DFT results

Q: What does r2SCAN+rVV10 give for the Cu(111)/baddeleyite-structured HfO2(001) interface (remark: this method failed a lab check: a work of adhesion's change between two substrates)?
A: The work of separation is 1.06 J/m², the work of adhesion (at most twice the metal's surface energy) is 1.06 J/m² and the contact angle is 115 degrees.

Q: What does r2SCAN+rVV10 give for the BaZnO2(01-12)/Ba3In2O6(001) interface?
A: The work of separation is 1.04 J/m², the shortest distance across is 2.06 Å and the interface dipole is 1.33 eV.

Task: estimate the r2SCAN+rVV10 result for the GeSe(100)/PbTi3O7(101) interface.
Answer: work of separation 0.40 J/m², shortest distance across 1.98 Å and interface dipole 0.36 eV

Task: estimate the r2SCAN+rVV10 result for Im-3m Na(100) on P4/mmm TaRu(101).
Answer: work of separation 1.33 J/m², shortest distance across 2.75 Å and contact potential -1.99 eV

Q: What does r2SCAN+rVV10 give for the KMnF3(110)/Cu3TaSe4(110) interface?
A: The work of separation is 0.643 J/m², the shortest distance across is 1.96 Å and the interface dipole is 0.342 eV.

Task: estimate the r2SCAN+rVV10 result for the hexagonal Si3N4(11-20)/BaGeO3(001) interface.
Answer: work of separation 2.00 J/m², shortest distance across 1.67 Å and interface dipole 2.51 eV

Q: What does r2SCAN+rVV10 give for the BeS(110)/OsP2(010) interface?
A: The work of separation is 0.57 J/m², the shortest distance across is 2.06 Å and the interface dipole is -0.55 eV.

Q: What does r2SCAN+rVV10 give for the CuAu(101)/polar orthorhombic hafnia-structured HfO2(110) interface (remark: this method failed a lab check: a work of adhesion's change between two substrates)?
A: The work of separation is 1.19 J/m², the work of adhesion (at most twice the metal's surface energy) is 1.19 J/m² and the contact angle is 99 degrees.

Task: estimate the r2SCAN+rVV10 result for the CaTe(100)/Te2SO7(010) interface.
Answer: work of separation 0.292 J/m², shortest distance across 2.38 Å and interface dipole 0.0869 eV

Q: What does r2SCAN+rVV10 give for the SnSe(010) (Cmcm)/CuAlTe2(001) interface?
A: The work of separation is 0.21 J/m², the shortest distance across is 3.67 Å and the interface dipole is -0.31 eV.

Task: estimate the r2SCAN+rVV10 result for the YB6(110)/Zr5Te6(11-20) interface, coincidence cell 2.
Answer: work of separation 2.11 J/m², shortest distance across 2.30 Å and contact potential 1.82 eV

Q: What does r2SCAN+rVV10 give for the SrGeO3(10-1)/NdCuS2(001) interface?
A: The work of separation is 0.98 J/m², the shortest distance across is 2.33 Å and the interface dipole is -0.80 eV.

Task: estimate the r2SCAN+rVV10 result for the Ti(0001)/ZrS(001) interface.
Answer: work of separation 2.95 J/m², shortest distance across 2.44 Å and contact potential 1.21 eV

Q: What does r2SCAN+rVV10 give for the cubic ZnS(110)/Y2O3(110) interface?
A: The work of separation is 1.45 J/m², the shortest distance across is 1.94 Å and the interface dipole is 2.52 eV.

Task: estimate the r2SCAN+rVV10 result for the LaCu2(10-11)/monoclinic MoTe2(001) interface.
Answer: work of separation 1.20 J/m², shortest distance across 2.64 Å and contact potential -1.61 eV

Q: What does r2SCAN+rVV10 give for the MgF2(100)/CsHgF3(100) interface?
A: The work of separation is 0.689 J/m², the shortest distance across is 2.03 Å and the interface dipole is 1.98 eV.

Task: estimate the r2SCAN+rVV10 result for P42/mnm RuO2(100) on Pm-3m YbHg(110).
Answer: work of separation 3.09 J/m², shortest distance across 2.14 Å and contact potential 2.38 eV

Task: estimate the r2SCAN+rVV10 result for the Ca4Sb2O(001)/TaON(11-1) interface.
Answer: work of separation 0.80 J/m², shortest distance across 2.29 Å and interface dipole -0.21 eV

Task: estimate the r2SCAN+rVV10 result for Im-3m Li(100) on Ibam Ti6Ge5(010).
Answer: work of separation 1.99 J/m², shortest distance across 2.48 Å and contact potential -1.86 eV

Task: estimate the r2SCAN+rVV10 result for the RuO2(110)/hexagonal BN(0001) interface (remark: this method failed a lab check: work of separation).
Answer: work of separation 0.37 J/m²

Task: estimate the r2SCAN+rVV10 result for the OsAl2(001)/MgSiAs2(110) interface.
Answer: work of separation 1.62 J/m², shortest distance across 2.41 Å and interface dipole -1.06 eV

Task: estimate the r2SCAN+rVV10 result for the HfO2(010) (Pbca)/Y2Ti2O7(100) interface.
Answer: work of separation 2.16 J/m², shortest distance across 1.92 Å and interface dipole 0.375 eV

Task: estimate the r2SCAN+rVV10 result for the AgInS2(110)/AgInSe2(110) interface, coincidence cell 2.
Answer: work of separation 1.02 J/m², shortest distance across 2.50 Å and interface dipole 0.09 eV

Task: estimate the r2SCAN+rVV10 result for the Ir(111)/Ta2GaC(0001) interface.
Answer: work of separation 6.62 J/m², shortest distance across 2.51 Å and contact potential 0.563 eV

Q: What does r2SCAN+rVV10 give for the InBr(111)/Ta3N5(001) interface?
A: The work of separation is 1.05 J/m², the shortest distance across is 2.42 Å and the interface dipole is 1.16 eV.

Task: estimate the r2SCAN+rVV10 result for P4/mmm FePd(100) on R-3m Sb(0001).
Answer: work of separation 1.98 J/m², shortest distance across 2.65 Å and contact potential -0.07 eV

Q: What does r2SCAN+rVV10 give for the Tl(0001)/Sr-terminated SrVO3(001) interface?
A: The work of separation is 0.62 J/m², the work of adhesion (at most twice the metal's surface energy) is 0.62 J/m² and the contact angle is 71 degrees.

Task: estimate the r2SCAN+rVV10 result for the Pb2O3(100)/rhombohedral BaTiO3(11-20) interface.
Answer: work of separation 0.877 J/m², shortest distance across 2.56 Å and interface dipole 0.377 eV

Task: estimate the r2SCAN+rVV10 result for the Ca2SnO4(010)/K2HgO2(001) interface.
Answer: work of separation 0.651 J/m², shortest distance across 2.07 Å and interface dipole 3.13 eV

Task: estimate the r2SCAN+rVV10 result for the Sn(101)/YB12(110) interface.
Answer: work of separation 1.82 J/m², shortest distance across 2.34 Å and contact potential 0.690 eV

Q: What does r2SCAN+rVV10 give for the Mg2NF(001)/orthorhombic CsPbBr3(010) interface?
A: The work of separation is 0.653 J/m², the shortest distance across is 2.72 Å and the interface dipole is -1.21 eV.

Task: estimate the r2SCAN+rVV10 result for the Pt6Si5(001)/TiAl(101) interface.
Answer: work of separation 3.69 J/m², shortest distance across 2.44 Å and contact potential 0.79 eV